- TmSeO3F (P21/c): r2SCAN meta-GGA highest lattice vibrational frequency 877 cm⁻¹, highest longitudinal-optic mode frequency at the Brillouin zone centre 877 cm⁻¹, average phonon frequency 336 cm⁻¹, Debye temperature from the mean lattice vibrational frequency 645 K, maximum phonon gap 107 cm⁻¹, ZPVE 62.5 meV per atom
- Ga2Cu5Sc (P4/mmm): r2SCAN meta-GGA G-modulus 48.0 GPa, elastic modulus (E) 128 GPa, Poisson ratio 0.33, density ρ 7.76 g/cc, B 126 GPa, universal anisotropy 2.9
- La8P3Se4F (R-3m): r2SCAN+rVV10 ΔEf -2.19 eV atom⁻¹
- Nb2Ca3O8 (R-3m): HSE06 hybrid DFT electron effective mass m* 0.46 mₑ
- ZnRhCoV (F-43m): r2SCAN meta-GGA net spin moment 0.00 μ_B/atom
- Ce6US12 (R-3): r2SCAN+rVV10 Ce-5d N(EF) per eV per Ce atom 0.016, Ce-4f N(EF) per eV per Ce atom 3.20, U-6d N(EF) per eV per U atom 0.059, U-5f N(EF) per eV per U atom 0.45, S-3p N(EF) per eV per S atom 0.014
- Sn2YNaBr8 (P2/m): r2SCAN+rVV10 mean Bader atomic volume of sodium 9.7 Å3, mean Bader atomic volume of yttrium 14.9 Å3, mean Bader atomic volume of tin 23.6 Å3, mean Bader atomic volume of bromine 40.1 Å3
- Co3Ca5Si4O16 (P-1): r2SCAN+U elastic stiffness C11 209 GPa, elastic stiffness C12 85.8 GPa, elastic stiffness C13 71.8 GPa, elastic stiffness C22 183 GPa, elastic stiffness C23 82.6 GPa, elastic stiffness C33 146 GPa
- AlY6Sb2 (P-62m), neutral Y vacancy defect (11-fold site), 27-atom cell: DFT-LDA average DOS within approximately ±0.4 eV of the Fermi level 1.315 states/eV per atom
- CrBa3O6 (Cmc21), neutral O vacancy defect, site 8b at 0.16 0.0 0.26, O-rich: r2SCAN meta-GGA formation energy before geometry optimization 4.03 eV, change in total magnetization 2 μ_B
- HgBa2S3 (Pnma): r2SCAN+rVV10 K/G 1.84, speed of longitudinal sound waves 3.78 km/s, S-wave velocity VS 2.12 km/s, Debye velocity 2.36 km/s, θ_Debye 232 K, minimum lattice thermal conductivity κ_min 0.49 W/mK
- AlIrFeMn (F-43m), 193Ir Mössbauer spectrum: r2SCAN meta-GGA iridium isomer shift referenced to metallic iridium 0.69 mm/s